When BeB2C2 in Pmmn, no. 59 is calculated with r2SCAN meta-GGA, the ρ is 2.33 g/cm³ and the atomisation energy per atom is 6.43 eV atom⁻¹. We ran r2SCAN+rVV10 on Ba2BiH in Pnma, no. 62 and found that its volume per atom is 31.5 Å3/atom. When MgAg in R-3m is calculated with LAK, the mean density of states in a window of roughly ±0.4 eV centred on EF is 0.272 states/eV per atom. We ran DFT (PBE) on MgBe7 in P-6m2, no. 187 and found that its bulk modulus B is 99 GPa.